First-principles data

1. Co3B2 (space group P4/mbm): Meep, on r2SCAN 248 nm extinction ratio as a wire-grid polarizer 32.2 dB, wire-grid transmittance T at λ = 248 nm 44 %
2. KCu₄Sb₂ (potassium copper antimonide) (space group R3̄m): Meep, on r2SCAN+rVV10 248 nm extinction ratio as a wire-grid polarizer 22.8 dB, wire-grid transmittance T at λ = 248 nm 44 %
3. chalcopyrite lithium gallium telluride: Meep, on r2SCAN with the gap of HSE06 248 nm extinction ratio as a wire-grid polarizer 59.5 dB, wire-grid transmittance T at λ = 248 nm 41 %
4. orthorhombic dicalcium silicide: Meep, on r2SCAN with the gap of HSE06 248 nm extinction ratio as a wire-grid polarizer 17.6 dB, wire-grid transmittance T at λ = 248 nm 43 %
5. Mn₅GeB₂ (space group I4/mcm): Meep, on r2SCAN 248 nm extinction ratio as a wire-grid polarizer 31.1 dB, wire-grid transmittance T at λ = 248 nm 46 %